Computed values

DFT (r2SCAN) run on Sm₃GaS₆ [Pnnm] finished: compression modulus = 85 GPa
r²SCAN+rVV10 run on EuHgSnS₄ [Ama2] finished: europium 5d occupation number per atom = 1.3, europium 4f occupation number per atom = 6.9, normalized first moment of the occupied Eu 4f projected density of states about the VBM = -0.06 eV, mercury 5d occupation number per atom = 9.9, normalized first moment of the occupied Hg 5d projected density of states about the VBM = -7.88 eV, tin 5s occupation number per atom = 1.2
DFT (r2SCAN) run on Fe₁₄RuIr [Cmmm] finished: local magnetic moment on Ru = 0.79 μB, local magnetic moment on Ir = 0.64 μB
DFT (r2SCAN) run on YAg₂ [I4/mmm] finished: Drude plasma frequency in the a direction = 4.7 eV, plasma energy along the c axis = 4.3 eV
r²SCAN+U run on Ni13Al4Sb2Si2O28 [C2/m] finished: average electron effective mass = 3.10 m0
PBEsol0 run on AgCuIn₂Te₄ [I-4], at 4 gigapascals finished: calculated Eg (direct) = 1.682 eV
PET-OMAD-S (machine-learned potential) run on ZnGaN₂ [P-4m2] finished: atomic volume = 12 A^3/atom
DFT (r2SCAN) run on Ti3W3Al2C4 [P3m1], -0.8% uniaxial strain along [0001] finished: mean density of states in a window of roughly ±0.4 eV centred on EF = 0.366 states/eV per atom, strain energy Es = 0.805 meV/atom, stress along the uniaxial loading direction (positive for tension) = -2.581 GPa
DFT (r2SCAN) run on SrRuIn₄ [Cmcm] finished: orbital-resolved DOS at EF for Sr 4d (eV⁻¹ per Sr atom) = 0.61, orbital-resolved DOS at EF for Ru 4d (eV⁻¹ per Ru atom) = 1.28, orbital-resolved DOS at EF for In 5s (eV⁻¹ per In atom) = 0.053, orbital-resolved DOS at EF for In 5p (eV⁻¹ per In atom) = 0.46
DFT (r2SCAN) run on CaPd6Al12 [R-3m] finished: ε″ (interband, 3 eV) = 17, ε″ (interband, 5 eV) = 5.6
r²SCAN+U run on MgV₃O(PO₄)₃ [P2₁/m] finished: electron density-of-states effective mass = 14 m0, NC (300 K) = 1.4e+21 cm^-3, spacing of the two lowest conduction bands in the spin channel of the CBM = 0.00 eV, separation between the spin-up and spin-down conduction band minima = 0.49 eV, mh = 5.8 m0, effective hole mass for density of states calculations = 5.2 m0
HISS run on RuPt8 [I4/mmm], (110) surface, 17.6 Å film finished: calculated band-gap energy = 0.0 eV
DFT (r2SCAN) run on Sr₂GdSbO₆ [P2₁/c] finished: average second-order on-site IFC of Sr atoms = 104 N/m, average second-order on-site IFC of Gd atoms = 258 N/m, average second-order on-site IFC of Sb atoms = 580 N/m, average second-order on-site IFC of O atoms = 178 N/m
r²SCAN+rVV10 run on Ni₂MnTe₆ [C2/m] finished: nickel 3d occupation number per atom = 8.8, centre of gravity of the occupied Ni 3d states with respect to the Fermi energy = -2.69 eV, manganese 3d occupation number per atom = 5.5, centre of gravity of the occupied Mn 3d states with respect to the Fermi energy = -3.42 eV, tellurium 5s occupation number per atom = 1.9, centre of gravity of the occupied Te 5s states with respect to the Fermi energy = -11.60 eV
DFT (r2SCAN) run on Hf2V3Ru [P63/mmc] finished: ρλ figure of merit along the worst transport axis = 34.1 ×10⁻¹⁶ Ω m²
r²SCAN with HSE06 band edges run on AgAuIn₂O₄ [P-6m2], vacancy on the indium sublattice (V_In), Δμ from equilibrium with the host's decomposition products (remark: further charges may be stable) finished: E_form at the VBM (q = -1) = 1.97 eV
DFT (r2SCAN) run on CuFeCr₄Se₄S₄ [F-43m] finished: average electron effective mass = 4.30 m0
hybrid DFT (HSE06) run on KHI₂ [I4/mcm], under biaxial strain of +1.5% in the (001) plane (remark: without LO-TO splitting) finished: highest phonon wavenumber at q = 0 (without LO–TO splitting) = 674 cm^-1
DFT (r2SCAN) run on MgZrNi₂ [Fm-3m], [001], [110] shear strain component = +0.75% (remark: without LO-TO splitting) finished: highest phonon wavenumber at q = 0 (without LO–TO splitting) = 303 cm^-1
r²SCAN+SOC run on HgP₂ [P6₃/mmc] (remark: The undoped crystal's own electrons and holes change the coefficient by 10 μV/K or more up to 10¹⁹ per cm³ at 600 K and up to 10²⁰ at 900 K, and the second set's often at heavier doping and lower temperature too. Those values, of which some even have their sign reversed, hang on the gap, and on giving electrons and holes the same relaxation time. r2SCAN usually makes a gap too narrow. HSE06 gives these bands a gap of 0.27 eV) finished: intrinsic Seebeck coefficient at room temperature = -121 μV K⁻¹, intrinsic Seebeck coefficient at 600 K = -115 μV K⁻¹, intrinsic Seebeck coefficient at 900 K = -85 μV K⁻¹
r²SCAN+rVV10 run on Tl₂ScInI₆ [R3] finished: average Bader charge of Tl = 0.63 e, average Bader charge of Sc = 1.80 e, average Bader charge of In = 0.66 e, average Bader charge of I = -0.62 e
DFT (PBEsol) run on Ti₄C₃N [Pm-3m], dilute solid solution of copper finished: solution energy of Cu = 2.39 eV, copper solution energy E_sol at saturation = 2.39 eV, misfit volume of Cu = 10.6 Å^3, excess of the dissolution enthalpy at saturation over its element-referenced value = 0.00 eV
DFT (r2SCAN) run on iron diboride (FeB₂) [Pnma] finished: me*[010] = 0.78 m0, electron effective mass me* along the c direction = 1.5 m0, me* along a = 2.2 m0
DFT (r2SCAN) run on Y2NiZnSi2 [Pmm2], at 7.5 GPa finished: atomic volume = 18 A^3/atom
HSE06+SOC run on Ca₂(BO₃)Cl [P2₁/c], n-type carriers finished: maximum S²σ/τ at room temperature = 2.7 ×10¹⁰ W/(m K² s), maximum S²σ/τ at 600 K = 8.4 ×10¹⁰ W/(m K² s), maximum S²σ/τ at 900 K = 15 ×10¹⁰ W/(m K² s)
PET-OMat-S (machine-learned potential) run on ScHfMn₄ [P4/mmm] finished: minimum optical phonon frequency ω_min at the Γ point (imaginary modes negative) = 86.79 cm^-1
hybrid DFT (HSE06) run on Sr₂NiP₂ [C2/m] finished: calculated band-gap energy = 0.0 eV
DFT (r2SCAN) run on Hf3Cu4Sn4 [P-43m], (110) surface finished: surface energy = 1.6 J/m2
DFT (r2SCAN) run on Rb₂NaRuF₆ [Fm-3m] finished: energy above the ground-state hull = 0.0 meV/atom, cohesive energy per atom = 4.07 eV atom⁻¹, D_calc = 4.42 g/cm³
SCAN0 run on Cu₄CdHgSn₂Te₈ [Amm2] finished: calculated band-gap energy = 1.1 eV
r²SCAN with HSE06 band edges run on lithium peroxide (Li₂O₂) [C2/m], vacancy on the lithium sublattice (V_Li) (remark: further charges may be stable) finished: FWHM at room temperature of the luminescence from electron capture by a centre of charge 0 = 0.87 eV
r²SCAN+SOC run on InAlTe₂ [I4/mcm], mobile holes (h⁺) (remark: The undoped crystal's own electrons and holes change the coefficient by 10 μV/K or more up to 10¹⁹ per cm³ at 300 K, up to 10¹⁹ at 600 K and up to 10²⁰ at 900 K, and the second set's often at heavier doping and lower temperature too. Those values hang on the gap, and on giving electrons and holes the same relaxation time. r2SCAN usually makes a gap too narrow. HSE06 gives these bands a gap of 0.18 eV) finished: Seebeck coefficient α for a doping density of 1e+18/cm³ at 600 K = 46 μV K⁻¹, Seebeck coefficient α for a doping density of 1e+19/cm³ at 600 K = 99 μV K⁻¹, Seebeck coefficient α for a doping density of 1e+20/cm³ at 600 K = 139 μV K⁻¹, Seebeck coefficient α for a doping density of 1e+21/cm³ at 600 K = 34 μV K⁻¹